Formula, Symmetry, Functional, Surface G0W0 ionization potential [eV], Surface one-shot GW electron affinity at the most stable facet [eV]
KSn(SO₄)F(100) surface, P1̄, band alignment in G0W0 (on r2SCAN's bands), 7.14, 0.83